compound; symmetry; functional; remark; enthalpy of formation [eV atom⁻¹]
TiFeB2; Amm2; PBEsol; -; -0.69
Sr2CaPd3Pt6; R-3m; r²SCAN; -; -0.73
Yb3Ir3Ga8; Immm; r²SCAN; -; -0.65
ordered Mg0.25Cd0.75Se; P-43m; r2SCAN+rVV10; -; -0.91
LiTl(BF4)2; R-3; r²SCAN; -; -3.00
Ba3Sc2H2O5; I4/mmm; r²SCAN; -; -2.79
Mo6B3C; Amm2; rVV10; -; -0.13
Ba3Rh2In2; Pbcm; r²SCAN; -; -0.45
Hg3Pb4; I4/mmm; r²SCAN; -; 0.03
TiAgIn; F-43m; r²SCAN; -; 0.07
TiWNiCu; Pm; PBEsol; -; -0.05
Zn4S2SeTe; P4mm; HSE06; doubtful: it includes the strain energy of another functional's geometry; -0.53